monoclinic Bi2 La5 Lu1 O6 [Cm] by DFT-r2SCAN -> density 7.510 g/cm³, mean distance to the nearest neighbour 2.466 Å, lattice constant a 13.84 Å, lattice constant b 4.134 Å, lattice constant c 12.29 Å, β of the conventional cell 119.5 °
Al5BiP4 [R-3m] by r2SCAN+rVV10 -> density 4.34 g/cm³, energy above competing phases 267 meV/atom, cohesive energy 3.86 eV/atom, states at Fermi level 0.26 per eV per atom
non-crystalline Si0.9Al0.1OxNy (N/(N+O) = 0.2) by r2SCAN+rVV10 (remark: a learned potential made the glass) -> density 2.55 g/cm³
monoclinic Ag1 Au2 O2 [C2/m] by DFT-r2SCAN -> density 10.65 g/cm³, mean distance to the nearest neighbour 2.022 Å, mean distance from Au to its 2 nearest neighbours 2.002 Å, mean distance from Ag to its 2 nearest neighbours 2.104 Å
non-crystalline Sr0.47Si0.37Ta0.16O1.61 by a learned potential -> density 4.444 g/cm³, number density 65.743 atoms/nm³, mean coordination of the cations 5.699
amorphous Si58Y42 oxide by a learned potential -> density 3.529 g/cm³, number density 72.099 atoms/nm³, mean coordination of the cations 5.062
non-crystalline Ta0.67Ba0.33O2.005 by r2SCAN+rVV10 (remark: a learned potential made the glass) -> density 6.88 g/cm³
non-crystalline SiOxNy (N/(N+O) = 0.77) by r2SCAN+rVV10 (remark: a learned potential made the glass) -> density 2.95 g/cm³
cubic Al1 La4 Rh1 [F-43m] by DFT-r2SCAN -> density 6.47 g/cm³
non-crystalline Si0.39Al0.37B0.24OxNy (N/(N+O) = 0.5) by r2SCAN+rVV10 (remark: a learned potential made the glass) -> density 2.782 g/cm³, Young's modulus 159.625 GPa, mean coordination of the cations 3.922, mean bond length 1.710 Å, formation energy -1.968 eV/atom
non-crystalline Ga7Sb17Se76 by r2SCAN+rVV10 (remark: a learned potential made the glass) -> density 4.78 g/cm³
orthorhombic O5 Ta1 W1 [Pba2] by r2SCAN+U -> density 8.53 g/cm³, energy above competing phases 43 meV/atom
rhombohedral Hg2 S1 Te1 [R3m] by DFT-r2SCAN -> density 7.575 g/cm³, mean distance to the nearest neighbour 2.656 Å, lattice constant a 4.422 Å, lattice constant c 65.33 Å, mean distance from the Hg site to its 4 nearest neighbours 2.718 Å
orthorhombic P1 Rb1 S1 Se2 [Immm] by DFT-HSE06 -> density 3.121 g/cm³, mean distance to the nearest neighbour 2.449 Å, lattice constant a 7.382 Å, lattice constant b 9.165 Å, lattice constant c 9.639 Å, mean distance from the Rb site to its 10 nearest neighbours 3.796 Å
NaSn(HPO4)F [Pnma] by r2SCAN+rVV10 -> density 3.74 g/cm³, energy above competing phases -15 meV/atom, cohesive energy 4.69 eV/atom
monoclinic Co3 Si2 Zr1 [C2/m] by DFT-r2SCAN -> density 7.00 g/cm³